We ran DFT (r2SCAN) on Ga₄Cu₂Fe (space group I4/mmm) (under biaxial strain of -1% in the (100) plane) and found that its frequency of the lowest Γ-point optical mode (negative values denote imaginary frequencies) is 70.07 cm-1.